DFT results

AMSET (r²SCAN's bands fitted to HSE06's, with spin-orbit coupling) predicts that GaP [Pnnm] (temperature: 300, bands: hse06, carriers: holes, doping: 19) has a μ_h (AMSET, 300 K) of 257 cm² V⁻¹ s⁻¹, a μ_h (AMSET, 300 K, second-best axis) of 188 cm² V⁻¹ s⁻¹, a relative contribution of polar optical phonons to hole scattering in the pure crystal at 300 K of 93 %, a Fröhlich scattering rate for holes in the pristine material at 300 K of 10.9 per ps, an AMSET carrier mobility at a p-type doping level of 10¹⁹ cm⁻³ and T = 300 K of 91 cm² V⁻¹ s⁻¹ and an electrical conductivity σ computed with AMSET for 10¹⁹ cm⁻³ hole doping at 300 K of 145 S/cm. In experiments on GaP (phase not stated), the hole mobility is 150 cm²/(V s) (298 K, intrinsic, nominal value).